{"compound": "orthorhombic Ba2ZnPBi", "space_group": "Cmc21", "method": "PBEsol", "unit cell volume [Å³]": 630.5, "number of formula units Z": 4, "volume per atom [Å³]": 31.53}
{"compound": "triclinic Sn4S6TeSe", "space_group": "P1", "method": "rVV10", "unit cell volume [Å³]": 312.6, "number of formula units Z": 1, "volume per atom [Å³]": 26.05}
{"compound": "LaPd2Ge2", "space_group": "I4/mmm", "method": "PBEsol", "cell volume V [Å³]": 189.5, "number of formula units Z": 2}
{"compound": "orthorhombic CoAl4NiPt4", "space_group": "Amm2", "method": "r²SCAN", "cell volume [Å³]": 273.8, "number of atoms in the cell": 20}
{"compound": "monoclinic magnesium sulfite", "space_group": "P21/c", "method": "r²SCAN", "unit-cell volume [Å³]": 498.8, "number of formula units Z": 8}
{"compound": "Fe3Co2Ni7", "space_group": "Pmmm", "method": "PBE", "volume of the conventional unit cell [Å³]": 132.8, "number of formula units Z": 1}
{"compound": "triclinic Cr10WMo", "space_group": "P-1", "method": "PET-OMat-S (machine-learned potential)", "unit-cell volume [Å³]": 148.6, "number of formula units Z": 1}
{"compound": "orthorhombic InSc4Se6", "space_group": "Cmcm", "method": "r²SCAN", "unit-cell volume (Z = 4) [Å³]": 1034}
{"compound": "orthorhombic Tl3BrF2", "space_group": "Cmcm", "method": "HSEsol", "conventional cell volume (24 atoms) [Å³]": 687.6}
{"compound": "orthorhombic MnTi4N2", "space_group": "Cmcm", "method": "r²SCAN", "unit-cell volume [Å³]": 335.7, "number of formula units Z": 4}
{"compound": "monoclinic Ca3SrS2Cl4", "space_group": "Pm", "method": "HSE06+D3(BJ)", "volume of the conventional unit cell [Å³]": 256.4, "number of formula units Z": 1, "volume per atom [Å³]": 25.64}
{"compound": "RbKSeS", "space_group": "P3m1", "method": "SCAN", "volume of the unit cell [Å³]": 137.9, "number of formula units Z": 1}
{"compound": "CsCl-type FeTi", "method": "HSE06", "unit-cell volume [Å³]": 29.06, "number of formula units Z": 1}
{"compound": "AlB2N2Sb", "space_group": "P3m1", "method": "rSCAN", "unit cell volume [Å³]": 68.19, "number of formula units Z": 1}
{"compound": "cubic MnNaSe2", "space_group": "Fd-3m", "method": "r²SCAN", "cell volume V [Å³]": 1354, "number of formula units Z": 16}
{"compound": "trigonal Ga3P2As", "space_group": "P3m1", "method": "PET-OMat-S+D3(BJ) (machine-learned potential)", "unit-cell volume (Z = 1) [Å³]": 126.4}
{"compound": "orthorhombic RhNi3La4", "space_group": "Pmm2", "method": "r²SCAN", "cell volume (8 atoms) [Å³]": 183.8}
{"compound": "hexagonal MoNbSe2Te2", "space_group": "P-6m2", "method": "optB88-vdW", "unit cell volume (6 atoms) [Å³]": 150.4}
{"compound": "fluorite-type strontium fluoride", "method": "PET-OMat-S (machine-learned potential)", "unit cell volume (Z = 4) [Å³]": 201.8}
{"compound": "tetragonal Ni2NbSi2", "space_group": "I4/mmm", "method": "PET-OMAD-S (machine-learned potential)", "unit-cell volume [Å³]": 126.8, "number of formula units Z": 2}
{"compound": "trigonal Al2Ga3InAs6", "space_group": "P3m1", "method": "MACE-MPA-0 (machine-learned potential)", "conventional cell volume [Å³]": 294.0, "number of formula units Z": 1}
{"compound": "Ta2WCN2", "space_group": "Pm", "method": "MACE-MPA-0 (machine-learned potential)", "remark": "doubtful: it relaxed to a cell whose proportions differ from the given one's by over 8%", "conventional cell volume (6 atoms) [Å³]": 67.31}
{"compound": "Hf2TaNbC4", "space_group": "Cmmm", "method": "PBE", "unit-cell volume (16 atoms) [Å³]": 189.3}
{"compound": "Mg3InS4", "space_group": "P4/mmm", "method": "r2SCAN+rVV10", "unit cell volume (Z = 1) [Å³]": 150.7, "volume per atom [Å³]": 18.84}